Calculated properties

compound & symmetry & case & functional & remark & result & expt. \\
\hline
Pb$_2$NiWO$_6$ (lead nickel tungstate) & Fm$\bar{3}$m & - & r2SCAN+U & - & mean atomic spin moment of nickel including its induced spin density 2 Bohr magnetons & - \\
wurtzite zinc sulphide & P6$_3$mc & - & r2SCAN & - & hole polaron binding energy (Fröhlich model) 47 meV; Fröhlich polaron binding energy E$_p$ (electron) 22 meV & - \\
ordered BaMg$_{0.5}$Zn$_{1.5}$Ga$_2$ & P$\bar{4}$m2 & Ba$_{\mathrm{i}}$ (q = 0), 30 atoms per supercell, pure elements as reference & r2SCAN & - & formation energy 3.18 eV & - \\
BaTiO$_3$ (BTO) & I4/m & - & HSE06 & - & calculated bandgap energy 3.93 eV & BaTiO3 (P4mm): band gap = 3.3 eV (n-type) \\
Ca$_2$Ir$_3$PdGe$_4$ & P$\bar{4}$m2 & - & r2SCAN & - & magnitude of e²qQ/h at the Pd site 98.4 MHz; highest zero-field quadrupole resonance frequency of the Pd nuclei 29.5 MHz & - \\
Zr$_3$NbFe$_8$ & R3m & - & r2SCAN & - & Fermi-level density of states 0.68 per eV per atom & - \\
β-calcium tetraborate & - & H$_{\mathrm{i}}$ & r2SCAN with HSE06 band edges & - & transition level (1+/1−) above E$_v$ 4.87 eV; transition level (1+/1−) below E$_c$ 3.72 eV & - \\
rhombohedral dysprosium oxyfluoride & - & Dy$_{\mathrm{i}}$ & DD-RSH-CAM & 4f levels left out & acceptor level (0/1−) above E$_v$ 7.32 eV; acceptor level (0/1−) below E$_c$ 1.17 eV & - \\
Si$_{68}$H$_{20}$N$_{12}$ glass (density 2.341 g/cm³) & - & - & r2SCAN+rVV10 & a learned potential made the glass & pressure 3.1 GPa & - \\
Rb$_2$Li$_{14}$Pb$_3$O$_{14}$ & Immm & N$_{\mathrm{O}}$, crystallographic site 8l, frac. coords. 0 0.19 0.37, growth regime where the defect forms most easily & r2SCAN with HSE06 band edges & further charges may be stable & ΔH$_f$ (E$_F$ = E$_{VBM}$ + E$_g$/2) 4.66 eV & - \\
NbMnCo & Imma & double counting: fixed, kelvin: 600 & PBEsol+DMFT at 600 K with a fixed double counting & - & proportion of states on the magnetic ions at the poorer edge of the DMFT band gap, defined as 0 if the gap is absent or set by a broad band 0.00 % & - \\
FeSnF6 & R-3 & - & PBEsol & - & softest optical mode frequency at q = 0 (negative if unstable) 89.44 1/cm & - \\
KGe$_3$As$_3$ & Pnma & at 600 kelvin & r2SCAN+rVV10 & - & κ$_L$ 1.2 W/(m K); isotopically pure lattice thermal conductivity 1.2 W/(m K); lattice thermal conductivity of a polycrystal with 100 nm grains 1.0 W/(m K); phonon thermal diffusivity 0.74 mm²/s; heat capacity at constant volume (C$_v$) 1.61 MJ/(m³ K); anharmonic phonon linewidth as a percentage of phonon frequency (weighted by heat capacity) 3.1 & - \\
Y$_3$CuSiSe$_7$ & P6$_3$ & at 300 kelvin & r2SCAN & - & 50% thermal conductivity accumulation frequency 36 1/cm; 90% thermal conductivity accumulation frequency 110 1/cm & - \\
Zr$_3$RhIrIn$_3$ & P$\bar{6}$ & - & PBEsol with spin–orbit coupling & - & λ 0.30; proportion of the total e-ph coupling strength λ carried by the three lowest-lying branches 22 %; superconducting T$_c$ 0.00 K; superconducting Tc from anisotropic theory 0.00 K; renormalized Sommerfeld coefficient γ$_0$(1 + λ$_{ep}$) 9.7 mJ/(K² mol of formula units); spin-summed Fermi-level DOS 0.40 per eV per atom & - \\
Mg$_2$Ti$_3$O$_8$ & P4$_3$32 & - & HSEsol & - & E$_{form}$ -3.17 eV atom⁻¹ & - \\